InNb₆Zn (space group Cmmm, no. 65) / r2SCAN / unit-cell volume: 285.6 Å³ / number of atoms in the cell: 16
CrPt₁₂V₃ (space group Im3̄m, no. 229) / LDA / unit-cell volume (Z = 2): 453.3 Å³